Computed values

formula & symmetry & theory & result \\
\hline
Y4SbAs2Te & P2/m & r²SCAN+rVV10 & energy above hull 10 meV/atom; cohesive energy 5.30 eV/atom; states at Fermi level 0.24 per eV per atom; unenhanced Sommerfeld coefficient 4.48 mJ/(mol K²); density 5.86 g/cm³; formation energy with spin-orbit coupling -1.702 eV/atom \\
RhCo$_{2}$Fe$_{8}$ & C2/m & r2SCAN & energy above hull 24 meV/atom; cohesive energy 4.88 eV/atom; states at Fermi level 0.34 per eV per atom; unenhanced Sommerfeld coefficient 8.8 mJ/(mol K²); density 8.48 g/cm³ \\
NiNb$_{2}$Ge$_{2}$ & C2/m & r2SCAN & energy above hull 34 meV/atom; cohesive energy 5.52 eV/atom; states at Fermi level 0.21 per eV per atom; unenhanced Sommerfeld coefficient 2.45 mJ/(mol K²); density 8.56 g/cm³ \\
Ti2WCu & P4/mmm & r2SCAN & energy above hull 62 meV/atom; cohesive energy 5.36 eV/atom; states at Fermi level 0.94 per eV per atom; unenhanced Sommerfeld coefficient 8.84 mJ/(mol K²); density 9.39 g/cm³; formation energy with spin-orbit coupling -0.039 eV/atom \\
Ba$_{6}$GeS$_{2}$Cl$_{3}$ & C2/m & r²SCAN+rVV10 & energy above hull 10 meV/atom; cohesive energy 4.41 eV/atom; states at Fermi level 0.25 per eV per atom; unenhanced Sommerfeld coefficient 7.1 mJ/(mol K²); density 4.37 g/cm³ \\
InZr$_{3}$C$_{2}$ & P6$_{3}$/mmc & r2SCAN & energy above hull 0.0 meV/atom; cohesive energy 6.70 eV/atom; states at Fermi level 0.25 per eV per atom; unenhanced Sommerfeld coefficient 3.54 mJ/(mol K²); density 6.86 g/cm³ \\
ScMgAu2Al2 & P-3m1 & r2SCAN & energy above hull 26 meV/atom; cohesive energy 3.94 eV/atom; states at Fermi level 0.37 per eV per atom; unenhanced Sommerfeld coefficient 5.22 mJ/(mol K²); density 8.05 g/cm³; formation energy with spin-orbit coupling -0.678 eV/atom \\
SnY$_{8}$Sb$_{3}$Te$_{4}$ & R$\bar{3}$m & r²SCAN+rVV10 & energy above hull 2 meV/atom; cohesive energy 5.02 eV/atom; states at Fermi level 0.35 per eV per atom; unenhanced Sommerfeld coefficient 13.1 mJ/(mol K²); density 6.02 g/cm³; formation energy with spin-orbit coupling -1.476 eV/atom \\
La2Y2CSb2 & I4/mmm & r²SCAN+rVV10 & energy above hull 0.0 meV/atom; cohesive energy 5.44 eV/atom; states at Fermi level 0.82 per eV per atom; unenhanced Sommerfeld coefficient 13.58 mJ/(mol K²); density 6.15 g/cm³; formation energy with spin-orbit coupling -1.093 eV/atom \\
GaTi$_{3}$C & Pmmm & r2SCAN & energy above hull 112 meV/atom; cohesive energy 5.55 eV/atom; states at Fermi level 0.54 per eV per atom; unenhanced Sommerfeld coefficient 6.40 mJ/(mol K²); density 5.21 g/cm³ \\
PuMn$_{2}$Ba$_{3}$O$_{9}$ & P$\bar{3}$m1 & r²SCAN+U & energy above hull 45 meV/atom; states at Fermi level 0.06 per eV per atom; unenhanced Sommerfeld coefficient 2.0 mJ/(mol K²); density 7.32 g/cm³; formation energy with spin-orbit coupling -2.833 eV/atom \\
Zn$_{15}$Ag$_{2}$Sc$_{2}$ & R$\bar{3}$m & r2SCAN & energy above hull 4 meV/atom; cohesive energy 2.09 eV/atom; states at Fermi level 0.36 per eV per atom; unenhanced Sommerfeld coefficient 16.0 mJ/(mol K²); density 7.37 g/cm³ \\
Zn$_{3}$Mn & P6$_{3}$/mmc & r2SCAN & energy above hull 0.0 meV/atom; cohesive energy 2.01 eV/atom; states at Fermi level 0.39 per eV per atom; unenhanced Sommerfeld coefficient 3.68 mJ/(mol K²); density 7.46 g/cm³ \\
Cu$_{4}$SrAsP$_{2}$ & P4/mmm & r2SCAN & energy above hull 29 meV/atom; cohesive energy 3.79 eV/atom; states at Fermi level 0.30 per eV per atom; unenhanced Sommerfeld coefficient 5.76 mJ/(mol K²); density 6.22 g/cm³ \\
MnRhP2 & Pmc21 & r2SCAN & energy above hull 72 meV/atom; cohesive energy 4.49 eV/atom; states at Fermi level 0.38 per eV per atom; unenhanced Sommerfeld coefficient 3.60 mJ/(mol K²); density 6.81 g/cm³ \\
Cr3AlC2 & P63/mmc & r2SCAN & energy above hull 34 meV/atom; cohesive energy 4.94 eV/atom; states at Fermi level 0.59 per eV per atom; unenhanced Sommerfeld coefficient 8.34 mJ/(mol K²); density 5.26 g/cm³ \\
GaTiRu$_{2}$ & P4/mmm & r2SCAN & energy above hull 15 meV/atom; cohesive energy 5.70 eV/atom; states at Fermi level 0.60 per eV per atom; unenhanced Sommerfeld coefficient 5.68 mJ/(mol K²); density 9.58 g/cm³ \\
AlZn$_{7}$La$_{2}$ & P$\bar{4}$m2 & r2SCAN & energy above hull 5 meV/atom; cohesive energy 2.58 eV/atom; states at Fermi level 0.56 per eV per atom; unenhanced Sommerfeld coefficient 13.2 mJ/(mol K²); density 6.50 g/cm³ \\
Rh$_{6}$ScSiAs$_{3}$ & P$\bar{6}$m2 & r2SCAN & energy above hull 0.0 meV/atom; cohesive energy 5.35 eV/atom; states at Fermi level 0.50 per eV per atom; unenhanced Sommerfeld coefficient 13.0 mJ/(mol K²); density 9.29 g/cm³ \\
Zn$_{2}$Pd$_{2}$Ca & I4/mmm & r2SCAN & energy above hull 62 meV/atom; cohesive energy 3.22 eV/atom; states at Fermi level 0.40 per eV per atom; unenhanced Sommerfeld coefficient 4.70 mJ/(mol K²); density 6.96 g/cm³ \\
Ga$_{4}$Nb$_{2}$Ca & I4/mmm & r2SCAN & energy above hull 92 meV/atom; cohesive energy 4.16 eV/atom; states at Fermi level 0.62 per eV per atom; unenhanced Sommerfeld coefficient 10.22 mJ/(mol K²); density 6.56 g/cm³ \\
AlY$_{2}$SiC & P2$_{1}$/m & r2SCAN & energy above hull 63 meV/atom; cohesive energy 5.43 eV/atom; states at Fermi level 0.34 per eV per atom; unenhanced Sommerfeld coefficient 3.95 mJ/(mol K²); density 4.15 g/cm³ \\
Ir$_{2}$Sc$_{6}$O & P2$_{1}$/c & r2SCAN & energy above hull 35 meV/atom; cohesive energy 5.88 eV/atom; states at Fermi level 0.72 per eV per atom; unenhanced Sommerfeld coefficient 15.30 mJ/(mol K²); density 6.65 g/cm³; formation energy with spin-orbit coupling -1.295 eV/atom \\
Zn$_{3}$RhLa & P2$_{1}$/m & r2SCAN & energy above hull 91 meV/atom; cohesive energy 3.22 eV/atom; states at Fermi level 0.47 per eV per atom; unenhanced Sommerfeld coefficient 5.50 mJ/(mol K²); density 7.98 g/cm³ \\